1. 6H-perovskite Ba3HoRu2O9: DFT (r2SCAN) (remark: without LO-TO splitting) top zone-centre optical mode 797 cm⁻¹
2. manganese iron silicide (Mn3Fe3Si2) (R3m, #160): DFT (r2SCAN) (remark: without LO-TO splitting) top zone-centre optical mode 355 cm⁻¹
3. calcite-type iron(III) borate: r2SCANh (remark: without LO-TO splitting) top zone-centre optical mode 1240 cm⁻¹
4. Sr2LaTaSe6 (R-3): DFT (PBEsol) (remark: without LO-TO splitting) top zone-centre optical mode 240 cm⁻¹
5. Heusler Fe2MnGa: hybrid DFT (HSE06) (remark: not the ground state; doubtful; without LO-TO splitting) top zone-centre optical mode 189 cm⁻¹
6. BaPt(AsO4)2 (P-3, #147): DFT (r2SCAN) (remark: without LO-TO splitting) top zone-centre optical mode 893 cm⁻¹
7. intermetallic CuAl (Pm-3m, #221), +2.4% (001) biaxial strain, out-of-plane dimension fixed: HISS (remark: without LO-TO splitting) top zone-centre optical mode 225 cm⁻¹
8. intermetallic MgMnRhPt (F-43m, #216): MACE-MPA-0 (machine-learned potential) (remark: without LO-TO splitting) top zone-centre optical mode 313 cm⁻¹
9. lithium scandium niobium oxide (LiSc2NbO6) (R3, #146), +4.5% isotropic strain within the (0001) plane: DFT (PBEsol) (remark: without LO-TO splitting) top zone-centre optical mode 683 cm⁻¹
10. intermetallic NbAu2Zn3 (P4/mmm, #123): MACE-MPA-0 (machine-learned potential) (remark: without LO-TO splitting) top zone-centre optical mode 202 cm⁻¹
11. sodium calcium lutetium hydride (NaCaLuH6) (P-6, #174), under 10 GPa: PET-OMat-S (machine-learned potential) (remark: without LO-TO splitting) top zone-centre optical mode 1385 cm⁻¹
12. LiH3N3C3Se3Cl (R3m, #160): MACE-MPA-0 (machine-learned potential) (remark: doubtful: it relaxed to a cell whose proportions differ from the given one's by over 8%; without LO-TO splitting) top zone-centre optical mode 3363 cm⁻¹
13. InBiTa2O8 (P-1), +1.6% biaxial strain in the (001) plane: MACE-MPA-0 (machine-learned potential) (remark: without LO-TO splitting) top zone-centre optical mode 836 cm⁻¹
14. PrIrPt (Imma), -1% uniaxial strain along [100]: DFT (PBEsol) (remark: without LO-TO splitting) top zone-centre optical mode 234 cm⁻¹
15. intermetallic Sr2Sn (Pnma, #62): DFT (r2SCAN) (remark: without LO-TO splitting) top zone-centre optical mode 140 cm⁻¹
16. barium molybdenum fluoride (BaMoF7) (P2_1/m, #11): r2SCAN+U (remark: has imaginary modes; without LO-TO splitting) top zone-centre optical mode 633 cm⁻¹